Simulation summary

Compound, Space group, Case, Functional, Remark, Result
MgGeN2, I-42d, point defect V_{N}, r²SCAN with HSE06 band edges, -, "zero-phonon line for hole capture in charge state 0 2.71 eV; relaxation energy E_rel (hole capture, initial charge 0) 0.65 eV; ⟨ħω⟩ (h⁺ capture, initial q = 0) 60 meV; lower bound on the HR factor for hole capture at charge 0 10.8; classical activation energy for non-radiative capture of a hole by the defect with charge 0 1.64 eV; photoluminescence peak energy for radiative recombination of a valence-band hole with the defect in charge state 0 2.06 eV"
La2TiO5, Pnma, interstitial Ti, r²SCAN with HSE06 band edges, further charges may be stable, "zero-phonon line for hole capture in charge state +3 3.01 eV; relaxation energy E_rel (hole capture, initial charge +3) 1.12 eV; ⟨ħω⟩ (h⁺ capture, initial q = +3) 67 meV; lower bound on the HR factor for hole capture at charge +3 16.7; photoluminescence peak energy for radiative recombination of a valence-band hole with the defect in charge state +3 1.89 eV"
GaAl2Sb3, Cc, "point defect Sb_{Al}, 4a position with (x, y, z) = (0.0, 0.42, 1.0)", r²SCAN+rVV10 with HSE06 band edges, -, "zero-phonon line for hole capture in charge state 0 0.83 eV; relaxation energy E_rel (hole capture, initial charge 0) 0.09 eV; photoluminescence peak energy for radiative recombination of a valence-band hole with the defect in charge state 0 0.74 eV; emission FWHM at 300 K for hole capture in charge state 0 0.16 eV"
Ba2Si3O8, P21/c, "point defect Cl_{O}, crystallographic site 4e, x/a = 0.23, y/b = 0.23, z/c = 0.48", r²SCAN with HSE06 band edges, -, "zero-phonon line for hole capture in charge state -1 4.35 eV; relaxation energy E_rel (hole capture, initial charge -1) 2.24 eV; photoluminescence peak energy for radiative recombination of a valence-band hole with the defect in charge state -1 2.11 eV; emission FWHM at 300 K for hole capture in charge state -1 0.92 eV"
Ba2TeSe2, I4/mmm, I on Se's site, r²SCAN+rVV10 with HSE06 band edges, -, "zero-phonon line for hole capture in charge state 0 1.07 eV; relaxation energy E_rel (hole capture, initial charge 0) 0.84 eV; ⟨ħω⟩ (h⁺ capture, initial q = 0) 16 meV; lower bound on the HR factor for hole capture at charge 0 52.9; classical activation energy for non-radiative capture of a hole by the defect with charge 0 0.02 eV"
AgGaSiSe4, I-4, point defect Sn_{Ga}, r²SCAN+rVV10 with HSE06 band edges, -, "zero-phonon line for hole capture in charge state 0 1.38 eV; relaxation energy E_rel (hole capture, initial charge 0) 0.47 eV; ⟨ħω⟩ (h⁺ capture, initial q = 0) 22 meV; lower bound on the HR factor for hole capture at charge 0 21.2; classical activation energy for non-radiative capture of a hole by the defect with charge 0 0.44 eV; photoluminescence peak energy for radiative recombination of a valence-band hole with the defect in charge state 0 0.91 eV"
YPS4, I41/acd, "point defect V_{S}, on the 32g position, fractional coordinates 0.09, 0.11, 0.0", r²SCAN with HSE06 band edges, further charges may be stable, "ZPL energy for electron capture by the +1 charge state 2.13 eV; Franck–Condon shift for electron capture at charge +1 0.97 eV; mean phonon energy ħω for electron capture at q = +1 39 meV; lower bound on the electron–phonon coupling strength (Huang–Rhys S) for electron capture at defect charge +1 24.6; classical CC-diagram barrier to nonradiative electron trapping by a defect of charge +1 0.35 eV; E_em (radiative e⁻ capture, initial charge +1) 1.16 eV"
KAgO, I4/mmm, Ag vacancy, r²SCAN with HSE06 band edges, -, "ZPL energy for electron capture by the 0 charge state 1.55 eV; Franck–Condon shift for electron capture at charge 0 0.37 eV; mean phonon energy ħω for electron capture at q = 0 40 meV; lower bound on the electron–phonon coupling strength (Huang–Rhys S) for electron capture at defect charge 0 9.2; classical CC-diagram barrier to nonradiative electron trapping by a defect of charge 0 0.92 eV; E_em (radiative e⁻ capture, initial charge 0) 1.17 eV"
Sr7Zr(BO3)6, R-3, Al on Zr's site, r²SCAN with HSE06 band edges, further charges may be stable, "ZPL energy for electron capture by the 0 charge state 4.16 eV; Franck–Condon shift for electron capture at charge 0 1.35 eV; mean phonon energy ħω for electron capture at q = 0 78 meV; lower bound on the electron–phonon coupling strength (Huang–Rhys S) for electron capture at defect charge 0 17.2; classical CC-diagram barrier to nonradiative electron trapping by a defect of charge 0 1.46 eV; E_em (radiative e⁻ capture, initial charge 0) 2.81 eV"
CdSnF6, R-3, point defect Sn_{Cd}, r²SCAN with HSE06 band edges, further charges may be stable, "zero-phonon line for hole capture in charge state 0 3.91 eV; relaxation energy E_rel (hole capture, initial charge 0) 1.74 eV; ⟨ħω⟩ (h⁺ capture, initial q = 0) 49 meV; lower bound on the HR factor for hole capture at charge 0 35.8; classical activation energy for non-radiative capture of a hole by the defect with charge 0 0.68 eV; photoluminescence peak energy for radiative recombination of a valence-band hole with the defect in charge state 0 2.17 eV"
andalusite (Al2SiO5), -, point defect Si_{i}, r²SCAN with HSE06 band edges, -, "zero-phonon line for hole capture in charge state +1 4.66 eV; relaxation energy E_rel (hole capture, initial charge +1) 1.79 eV; ⟨ħω⟩ (h⁺ capture, initial q = +1) 55 meV; lower bound on the HR factor for hole capture at charge +1 32.6; classical activation energy for non-radiative capture of a hole by the defect with charge +1 1.15 eV; photoluminescence peak energy for radiative recombination of a valence-band hole with the defect in charge state +1 2.87 eV"
orthorhombic BiVO4, -, "point defect v_{O}, 8d site (0.15, 0.31, 0.04)", r²SCAN with HSE06 band edges, further charges may be stable, "zero-phonon line for hole capture in charge state +1 2.98 eV; relaxation energy E_rel (hole capture, initial charge +1) 1.06 eV; ⟨ħω⟩ (h⁺ capture, initial q = +1) 67 meV; lower bound on the HR factor for hole capture at charge +1 15.7; classical activation energy for non-radiative capture of a hole by the defect with charge +1 0.87 eV; photoluminescence peak energy for radiative recombination of a valence-band hole with the defect in charge state +1 1.92 eV"
molybdenite (MoS2), P63/mmc, point defect As_{Mo}, DD-RSH-CAM, -, "ZPL energy for electron capture by the 0 charge state 1.11 eV; Franck–Condon shift for electron capture at charge 0 0.02 eV; E_em (radiative e⁻ capture, initial charge 0) 1.09 eV; emission linewidth at 300 K for electron capture by the 0 charge state 0.07 eV"
sinoite (Si2ON2), -, point defect In_{Si}, r²SCAN with HSE06 band edges, further charges may be stable, "ZPL energy for electron capture by the 0 charge state 5.15 eV; Franck–Condon shift for electron capture at charge 0 1.02 eV; mean phonon energy ħω for electron capture at q = 0 88 meV; lower bound on the electron–phonon coupling strength (Huang–Rhys S) for electron capture at defect charge 0 11.5; classical CC-diagram barrier to nonradiative electron trapping by a defect of charge 0 4.21 eV; E_em (radiative e⁻ capture, initial charge 0) 4.13 eV"
Ba3SiO5, I4/mcm, "C on O's site, site 16l at 0.13 0.63 0.34", r²SCAN with HSE06 band edges, -, "ZPL energy for electron capture by the 0 charge state 2.65 eV; Franck–Condon shift for electron capture at charge 0 0.87 eV; mean phonon energy ħω for electron capture at q = 0 61 meV; lower bound on the electron–phonon coupling strength (Huang–Rhys S) for electron capture at defect charge 0 14.1; classical CC-diagram barrier to nonradiative electron trapping by a defect of charge 0 0.91 eV; E_em (radiative e⁻ capture, initial charge 0) 1.78 eV"
cubic BaF2, Fm-3m, interstitial Ba, r²SCAN with HSE06 band edges, further charges may be stable, "zero-phonon line for hole capture in charge state +1 7.04 eV; relaxation energy E_rel (hole capture, initial charge +1) 0.66 eV; ⟨ħω⟩ (h⁺ capture, initial q = +1) 35 meV; photoluminescence peak energy for radiative recombination of a valence-band hole with the defect in charge state +1 6.38 eV"